First-principles data

Task: estimate the HSE06 result for Ruddlesden-Popper Ba2ZrO4 in I4/mmm, no. 139 (-4.5% biaxial strain in the (001) plane, other dimensions held).
Answer: lowest zone-centre optic mode frequency (negative when imaginary) 102.9 1/cm

Q: What does HSE06 give for Ti6Nb2CN in Fm-3m, no. 225?
A: The bulk modulus K is 183 GPa.

Task: estimate the r²SCAN+rVV10 with HSE06 band edges result for a CdS(110) [F-43m]/KBr(110) [Fm-3m] junction.
Answer: valence band offset of CdS with respect to KBr 1.19 eV and conduction band offset of CdS with respect to KBr -2.21 eV

Q: What does r²SCAN+D3(BJ) give for Ta2V3Al in R-3m, no. 166?
A: The electronic DOS in a window of about ±0.4 eV centered on the Fermi energy is 1.002 states/eV per atom.

Task: estimate the r²SCAN+rVV10 with HSE06 band edges result for a Sb interstitial in GaAlSb2 in P-4m2, no. 115 (remark: further charges may be stable).
Answer: charge-state transition level (0/1-) referenced to the VBM 0.58 eV and charge-state transition level (0/1-) under the CBM 0.52 eV

Task: estimate the r2SCAN result for ZrPdPtZn in I-4m2, no. 119 (remark: metallic, and in good metals electrons carry most of the heat).
Answer: κel at 300 K from the Wiedemann–Franz relation 17 W m-1 K-1, ratio of bulk to shear moduli (K/G) 3.52, longitudinal sound velocity 4.51 km s⁻¹, vt 2.05 km s⁻¹, average elastic wave velocity vm 2.31 km s⁻¹, characteristic Debye temperature Θ 272 K and minimum lattice contribution to the thermal conductivity 0.75 W m-1 K-1

Q: What does r²SCAN+U give for Ba2CeReO6 in C2/m, no. 12?
A: The distance to the convex hull is 10 meV/atom and the calculated density is 7.56 g cm⁻³.

Task: estimate the r²SCAN+U result for NaCrVF6 in P-31c, no. 163.
Answer: EFG tensor eigenvalue Vzz for Na 0.032 ×10²¹ V/m², quadrupole asymmetry parameter for sodium 0.00, magnitude of the Na quadrupole coupling constant 0.081 MHz, highest Na NQR frequency 0.040 MHz, EFG tensor eigenvalue Vzz for Cr 0.99 ×10²¹ V/m² and quadrupole asymmetry parameter for chromium 0.00

Task: estimate the r²SCAN+rVV10 result for PtF6 (platinum hexafluoride) in Pnma, no. 62.
Answer: net spin moment 0.29 μ_B/atom

Task: estimate the r²SCAN shifted to the HSE06 gap result for lammerite-β (copper arsenate).
Answer: long-wavelength refractive index 1.91, optical dielectric constant 3.67, optical constant n at 589 nm 1.97, zero-frequency electronic birefringence Δn(0) 0.084, birefringence at 589 nm 0.094 and Abbe value 21
Experiment gives Cu3(AsO4)2 (lammerite, P21/c) a refractive index of 1.9 (at 589 nm).

Q: What does r2SCAN give for ScRhO3 in Cmcm, no. 63?
A: The Bader partial charge averaged over Sc sites is 2.08 e, the Bader partial charge averaged over Rh sites is 1.32 e and the Bader partial charge averaged over O sites is -1.14 e.

Q: What does r²SCAN+rVV10 give for CdS6I2 in C2/m?
A: The Bader partial charge averaged over Cd sites is 0.92 e, the Bader partial charge averaged over S sites is -0.01 e and the Bader partial charge averaged over I sites is -0.44 e.

Q: What does rev-vdW-DF2 give for ScGeTe3 in P-31m, no. 162?
A: The calculated minimum direct band gap is 0.733 eV.

Q: What does r²SCAN and r²SCAN+rVV10 give for KYGeS4 in P21, no. 4?
A: The max. EO coefficient rij is 3.70 pm/V, the maximum n³r is 38.8 pm/V and the maximum n³r/ε with ε along the applied field is 3.59 pm/V.

Task: estimate the r²SCAN+rVV10 result for SrMg2BiSb in P3m1, no. 156 (at 300 K).
Answer: intragrain lattice thermal conductivity along a for a grain size of 100 nm 3.6 W m-1 K-1, lattice thermal conductivity κL of an individual 100 nm crystallite along the b axis 3.6 W m-1 K-1 and intragranular κ_lat along the c axis (grain size 100 nm) 2.6 W m-1 K-1

Q: What does r2SCAN give for a (13-1) slab of CrP4 (chromium tetraphosphide) in C2/c, no. 15 (outermost layer P, subsurface 2 P)?
A: The vertical relaxation of surface phosphorus (negative towards the centre of the slab) is 0.10 Å.

Task: estimate the HSE06 result for neutral antisite As on the Sb sublattice in Sc2AsSb in P63/mmc, no. 194 (32-atom cell, from the pure elements) (remark: doubtful: it includes the strain energy of another functional's geometry).
Answer: defect formation enthalpy ΔHf -0.63 eV

Task: estimate the r2SCAN result for Mg8PtAu2 in C2/m, no. 12.
Answer: wavelength at the reflectance minimum 660 nm and reflectance R(λ_dip) 68 %

Task: estimate the r2SCAN result for URhGe (uranium rhodium germanium) in Pnma, no. 62.
Answer: average energy of a set of vacancies 1.79 eV

Q: What does HSE06 give for Ba4PtRe2O12 in C2/m, no. 12?
A: The calculated band gap Eg is 1.82 eV.

Task: estimate the r2SCAN result for InCrO4Cl in C2/m, no. 12.
Answer: distance to the convex hull 0.0 meV/atom, cohesive energy 4.36 eV atom⁻¹ and calculated density 3.64 g cm⁻³

Task: estimate the r²SCAN+rVV10 result for SrThBr6 in Pmma, no. 51.
Answer: distance to the convex hull 32 meV/atom, cohesive energy 4.26 eV atom⁻¹, calculated density 5.57 g cm⁻³ and ΔEf with SOC -2.108 eV atom⁻¹

Task: estimate the r2SCAN result for Cs4CuAlTe4 in I222.
Answer: cell volume per atom 42.9 Å3/atom

Q: What does r2SCAN give for Na5Hf2F13 in C2/m?
A: The mean Bader atomic volume of sodium is 8.2 Å³, the mean Bader atomic volume of hafnium is 9.6 Å³ and the mean Bader atomic volume of fluorine is 15.2 Å³.